ordered Ba0.5Sr0.5Se0.75Te0.25 (space group I4/mmm)
functional: DFT (r2SCAN)
ΔE_f: -2.25 eV atom⁻¹

In8N3As4Sb (space group P3m1)
functional: DFT (LDA)
remark: doubtful: it includes the strain energy of another functional's geometry
ΔE_f: 0.00 eV atom⁻¹

Ca2AgGaSe4 (space group I-42m)
functional: optB88-vdW
remark: doubtful: it includes the strain energy of another functional's geometry
ΔE_f: -1.11 eV atom⁻¹

AgSbSO2F6 (space group P21/c)
functional: DFT (r2SCAN)
ΔE_f: -1.91 eV atom⁻¹